First-principles data

Ca4H7F (space group #215); r2SCAN; calculated density: 1.938 g cm⁻³; average nearest-neighbor distance ⟨dNN⟩: 2.347 Å; unit-cell parameter a: 5.425 Å; mean F–neighbor distance (4 nearest neighbors): 2.343 Å; mean H–neighbor distance (4 nearest neighbors): 2.350 Å
CuAlO2 (space group Pna21); r2SCAN+U; calculated density: 4.60 g cm⁻³; energy relative to competing phases: 151 meV atom⁻¹ [experiment: CuAlO2 (rhombohedral, R-3m): density 5.104 g/cm³ (X-ray)]
Tl5Cd6Sn2Te5F11 (space group #115), spin-restricted; r2SCAN+rVV10; calculated density: 6.72 g cm⁻³; E_coh: 3.25 eV atom⁻¹
SrIrGa3 (space group #107); r2SCAN; calculated density: 7.975 g cm⁻³; average nearest-neighbor distance ⟨dNN⟩: 2.631 Å; unit-cell parameter a: 4.398 Å; cell parameter along the c axis: 10.53 Å; average distance from the Ir site to its 5 nearest neighbors: 2.485 Å